DFT results

| compound | symmetry | method | result |
|---|---|---|---|
| cesium trifluorostannate (CsSnF3) | Pnma | DFT-r2SCAN | phonon contribution to the Helmholtz free energy (T = 50 K) 30 meV atom⁻¹; phonon contribution to the Helmholtz free energy (T = 100 K) 23 meV atom⁻¹; phonon contribution to the Helmholtz free energy (T = 200 K) -1 meV atom⁻¹; phonon contribution to the Helmholtz free energy (T = 298 K) -37 meV atom⁻¹; phonon contribution to the Helmholtz free energy (T = 600 K) -187 meV atom⁻¹; phonon contribution to the Helmholtz free energy (T = 1000 K) -446 meV atom⁻¹ |
| Nb2Ir2InSb | I-42d | DFT-r2SCAN | phonon contribution to the Helmholtz free energy (T = 50 K) 30 meV atom⁻¹; phonon contribution to the Helmholtz free energy (T = 100 K) 27 meV atom⁻¹; phonon contribution to the Helmholtz free energy (T = 200 K) 8 meV atom⁻¹; phonon contribution to the Helmholtz free energy (T = 298 K) -21 meV atom⁻¹; phonon contribution to the Helmholtz free energy (T = 600 K) -154 meV atom⁻¹; phonon contribution to the Helmholtz free energy (T = 1000 K) -389 meV atom⁻¹ |
| CaCu3Fe2Sb2O12 | Pn-3 | r2SCAN+U | phonon contribution to the Helmholtz free energy (T = 50 K) 67 meV atom⁻¹; phonon contribution to the Helmholtz free energy (T = 100 K) 65 meV atom⁻¹; phonon contribution to the Helmholtz free energy (T = 200 K) 58 meV atom⁻¹; phonon contribution to the Helmholtz free energy (T = 298 K) 42 meV atom⁻¹; phonon contribution to the Helmholtz free energy (T = 600 K) -41 meV atom⁻¹; phonon contribution to the Helmholtz free energy (T = 1000 K) -206 meV atom⁻¹ |
| Rb6I5 | C2/m | r2SCAN+rVV10 | phonon contribution to the Helmholtz free energy (T = 50 K) 7 meV atom⁻¹; phonon contribution to the Helmholtz free energy (T = 100 K) -6 meV atom⁻¹; phonon contribution to the Helmholtz free energy (T = 200 K) -49 meV atom⁻¹; phonon contribution to the Helmholtz free energy (T = 298 K) -105 meV atom⁻¹; phonon contribution to the Helmholtz free energy (T = 600 K) -319 meV atom⁻¹; phonon contribution to the Helmholtz free energy (T = 1000 K) -664 meV atom⁻¹ |
| YHSe | P-6m2 | DFT-r2SCAN | phonon contribution to the Helmholtz free energy (T = 50 K) 82 meV atom⁻¹; phonon contribution to the Helmholtz free energy (T = 100 K) 80 meV atom⁻¹; phonon contribution to the Helmholtz free energy (T = 200 K) 67 meV atom⁻¹; phonon contribution to the Helmholtz free energy (T = 298 K) 48 meV atom⁻¹; phonon contribution to the Helmholtz free energy (T = 600 K) -46 meV atom⁻¹; phonon contribution to the Helmholtz free energy (T = 1000 K) -223 meV atom⁻¹ |
| BaLaAuSe3 | Cmcm | r2SCAN+rVV10 | phonon contribution to the Helmholtz free energy (T = 50 K) 18 meV atom⁻¹; phonon contribution to the Helmholtz free energy (T = 100 K) 10 meV atom⁻¹; phonon contribution to the Helmholtz free energy (T = 200 K) -20 meV atom⁻¹; phonon contribution to the Helmholtz free energy (T = 298 K) -62 meV atom⁻¹; phonon contribution to the Helmholtz free energy (T = 600 K) -235 meV atom⁻¹; phonon contribution to the Helmholtz free energy (T = 1000 K) -524 meV atom⁻¹ |
| AgFe2GaTe4 | I-42m | r2SCAN+rVV10 | phonon contribution to the Helmholtz free energy (T = 50 K) 22 meV atom⁻¹; phonon contribution to the Helmholtz free energy (T = 100 K) 15 meV atom⁻¹; phonon contribution to the Helmholtz free energy (T = 200 K) -12 meV atom⁻¹; phonon contribution to the Helmholtz free energy (T = 298 K) -50 meV atom⁻¹; phonon contribution to the Helmholtz free energy (T = 600 K) -212 meV atom⁻¹; phonon contribution to the Helmholtz free energy (T = 1000 K) -486 meV atom⁻¹ |
| SrRh2(SeO3)4 | P2/m | DFT-r2SCAN | phonon contribution to the Helmholtz free energy (T = 50 K) 68 meV atom⁻¹; phonon contribution to the Helmholtz free energy (T = 100 K) 67 meV atom⁻¹; phonon contribution to the Helmholtz free energy (T = 200 K) 57 meV atom⁻¹; phonon contribution to the Helmholtz free energy (T = 298 K) 39 meV atom⁻¹; phonon contribution to the Helmholtz free energy (T = 600 K) -49 meV atom⁻¹; phonon contribution to the Helmholtz free energy (T = 1000 K) -221 meV atom⁻¹ |
| ordered Ba1.5Ca0.5Si | Ibam | DFT-r2SCAN | phonon contribution to the Helmholtz free energy (T = 50 K) 21 meV atom⁻¹; phonon contribution to the Helmholtz free energy (T = 100 K) 14 meV atom⁻¹; phonon contribution to the Helmholtz free energy (T = 200 K) -15 meV atom⁻¹; phonon contribution to the Helmholtz free energy (T = 298 K) -54 meV atom⁻¹; phonon contribution to the Helmholtz free energy (T = 600 K) -220 meV atom⁻¹; phonon contribution to the Helmholtz free energy (T = 1000 K) -500 meV atom⁻¹ |
| Ag2PtF6 | R-3 | r2SCAN+rVV10 | phonon contribution to the Helmholtz free energy (T = 50 K) 46 meV atom⁻¹; phonon contribution to the Helmholtz free energy (T = 100 K) 41 meV atom⁻¹; phonon contribution to the Helmholtz free energy (T = 200 K) 23 meV atom⁻¹; phonon contribution to the Helmholtz free energy (T = 298 K) -4 meV atom⁻¹; phonon contribution to the Helmholtz free energy (T = 600 K) -127 meV atom⁻¹; phonon contribution to the Helmholtz free energy (T = 1000 K) -347 meV atom⁻¹ |
| ZnMnTeSe | R3m | r2SCAN+rVV10 | phonon contribution to the Helmholtz free energy (T = 50 K) 25 meV atom⁻¹; phonon contribution to the Helmholtz free energy (T = 100 K) 19 meV atom⁻¹; phonon contribution to the Helmholtz free energy (T = 298 K) -41 meV atom⁻¹; phonon contribution to the Helmholtz free energy (T = 600 K) -194 meV atom⁻¹; phonon contribution to the Helmholtz free energy (T = 1000 K) -457 meV atom⁻¹ |
| CaAuBi | F-43m | r2SCAN+rVV10 | phonon contribution to the Helmholtz free energy (T = 50 K) 19 meV atom⁻¹; phonon contribution to the Helmholtz free energy (T = 100 K) 11 meV atom⁻¹; phonon contribution to the Helmholtz free energy (T = 200 K) -18 meV atom⁻¹; phonon contribution to the Helmholtz free energy (T = 298 K) -59 meV atom⁻¹; phonon contribution to the Helmholtz free energy (T = 600 K) -229 meV atom⁻¹; phonon contribution to the Helmholtz free energy (T = 1000 K) -514 meV atom⁻¹ |
| Ba3TeSe2 | P-3m1 | r2SCAN+rVV10 | phonon contribution to the Helmholtz free energy (T = 50 K) 16 meV atom⁻¹; phonon contribution to the Helmholtz free energy (T = 100 K) 8 meV atom⁻¹; phonon contribution to the Helmholtz free energy (T = 200 K) -23 meV atom⁻¹; phonon contribution to the Helmholtz free energy (T = 298 K) -66 meV atom⁻¹; phonon contribution to the Helmholtz free energy (T = 600 K) -242 meV atom⁻¹; phonon contribution to the Helmholtz free energy (T = 1000 K) -535 meV atom⁻¹ |
| V3O5F | Pmn2_1 | r2SCAN+U | phonon contribution to the Helmholtz free energy (T = 50 K) 70 meV atom⁻¹; phonon contribution to the Helmholtz free energy (T = 100 K) 69 meV atom⁻¹; phonon contribution to the Helmholtz free energy (T = 200 K) 63 meV atom⁻¹; phonon contribution to the Helmholtz free energy (T = 298 K) 50 meV atom⁻¹; phonon contribution to the Helmholtz free energy (T = 600 K) -26 meV atom⁻¹; phonon contribution to the Helmholtz free energy (T = 1000 K) -181 meV atom⁻¹ |
| Sc(IO3)3 | R-3 | r2SCAN+rVV10 | phonon contribution to the Helmholtz free energy (T = 50 K) 66 meV atom⁻¹; phonon contribution to the Helmholtz free energy (T = 100 K) 64 meV atom⁻¹; phonon contribution to the Helmholtz free energy (T = 200 K) 52 meV atom⁻¹; phonon contribution to the Helmholtz free energy (T = 298 K) 33 meV atom⁻¹; phonon contribution to the Helmholtz free energy (T = 600 K) -62 meV atom⁻¹; phonon contribution to the Helmholtz free energy (T = 1000 K) -243 meV atom⁻¹ |
| BaAl2P2 | P2_1/c | DFT-r2SCAN | phonon contribution to the Helmholtz free energy (T = 50 K) 42 meV atom⁻¹; phonon contribution to the Helmholtz free energy (T = 100 K) 39 meV atom⁻¹; phonon contribution to the Helmholtz free energy (T = 200 K) 23 meV atom⁻¹; phonon contribution to the Helmholtz free energy (T = 298 K) -2 meV atom⁻¹; phonon contribution to the Helmholtz free energy (T = 600 K) -119 meV atom⁻¹; phonon contribution to the Helmholtz free energy (T = 1000 K) -333 meV atom⁻¹ |
| SrSn3Se4 | Pm | r2SCAN+rVV10 | phonon contribution to the Helmholtz free energy (T = 50 K) 18 meV atom⁻¹; phonon contribution to the Helmholtz free energy (T = 100 K) 11 meV atom⁻¹; phonon contribution to the Helmholtz free energy (T = 200 K) -18 meV atom⁻¹; phonon contribution to the Helmholtz free energy (T = 298 K) -59 meV atom⁻¹; phonon contribution to the Helmholtz free energy (T = 600 K) -229 meV atom⁻¹; phonon contribution to the Helmholtz free energy (T = 1000 K) -514 meV atom⁻¹ |
| C10H10CuN6O6 | P-1 | r2SCAN+rVV10 | phonon contribution to the Helmholtz free energy (T = 50 K) 185 meV atom⁻¹; phonon contribution to the Helmholtz free energy (T = 100 K) 184 meV atom⁻¹; phonon contribution to the Helmholtz free energy (T = 200 K) 177 meV atom⁻¹; phonon contribution to the Helmholtz free energy (T = 298 K) 166 meV atom⁻¹; phonon contribution to the Helmholtz free energy (T = 600 K) 112 meV atom⁻¹; phonon contribution to the Helmholtz free energy (T = 1000 K) 2 meV atom⁻¹ |
| Ba2SeS | R-3m | r2SCAN+rVV10 | phonon contribution to the Helmholtz free energy (T = 50 K) 20 meV atom⁻¹; phonon contribution to the Helmholtz free energy (T = 100 K) 14 meV atom⁻¹; phonon contribution to the Helmholtz free energy (T = 200 K) -12 meV atom⁻¹; phonon contribution to the Helmholtz free energy (T = 298 K) -51 meV atom⁻¹; phonon contribution to the Helmholtz free energy (T = 600 K) -212 meV atom⁻¹; phonon contribution to the Helmholtz free energy (T = 1000 K) -487 meV atom⁻¹ |
| Ta3P6TeO24 | R3 | DFT-r2SCAN | phonon contribution to the Helmholtz free energy (T = 50 K) 89 meV atom⁻¹; phonon contribution to the Helmholtz free energy (T = 100 K) 87 meV atom⁻¹; phonon contribution to the Helmholtz free energy (T = 200 K) 78 meV atom⁻¹; phonon contribution to the Helmholtz free energy (T = 298 K) 62 meV atom⁻¹; phonon contribution to the Helmholtz free energy (T = 600 K) -16 meV atom⁻¹; phonon contribution to the Helmholtz free energy (T = 1000 K) -172 meV atom⁻¹ |
| Sr2Ca3Sb4 | P2_1/c | r2SCAN+rVV10 | phonon contribution to the Helmholtz free energy (T = 50 K) 21 meV atom⁻¹; phonon contribution to the Helmholtz free energy (T = 100 K) 15 meV atom⁻¹; phonon contribution to the Helmholtz free energy (T = 200 K) -12 meV atom⁻¹; phonon contribution to the Helmholtz free energy (T = 298 K) -50 meV atom⁻¹; phonon contribution to the Helmholtz free energy (T = 600 K) -210 meV atom⁻¹; phonon contribution to the Helmholtz free energy (T = 1000 K) -483 meV atom⁻¹ |
| KVOF4 | P2_1/c | DFT-r2SCAN | phonon contribution to the Helmholtz free energy (T = 50 K) 57 meV atom⁻¹; phonon contribution to the Helmholtz free energy (T = 100 K) 53 meV atom⁻¹; phonon contribution to the Helmholtz free energy (T = 200 K) 39 meV atom⁻¹; phonon contribution to the Helmholtz free energy (T = 298 K) 15 meV atom⁻¹; phonon contribution to the Helmholtz free energy (T = 600 K) -94 meV atom⁻¹; phonon contribution to the Helmholtz free energy (T = 1000 K) -295 meV atom⁻¹ |
| Ba2ZnIrO6 | Fm-3m | DFT-r2SCAN | phonon contribution to the Helmholtz free energy (T = 50 K) 53 meV atom⁻¹; phonon contribution to the Helmholtz free energy (T = 100 K) 51 meV atom⁻¹; phonon contribution to the Helmholtz free energy (T = 200 K) 38 meV atom⁻¹; phonon contribution to the Helmholtz free energy (T = 298 K) 17 meV atom⁻¹; phonon contribution to the Helmholtz free energy (T = 600 K) -87 meV atom⁻¹; phonon contribution to the Helmholtz free energy (T = 1000 K) -281 meV atom⁻¹ |
| Ca2NiWO6 | P2_1/c | r2SCAN+U | phonon contribution to the Helmholtz free energy (T = 50 K) 65 meV atom⁻¹; phonon contribution to the Helmholtz free energy (T = 100 K) 63 meV atom⁻¹; phonon contribution to the Helmholtz free energy (T = 200 K) 55 meV atom⁻¹; phonon contribution to the Helmholtz free energy (T = 298 K) 38 meV atom⁻¹; phonon contribution to the Helmholtz free energy (T = 600 K) -48 meV atom⁻¹; phonon contribution to the Helmholtz free energy (T = 1000 K) -219 meV atom⁻¹ |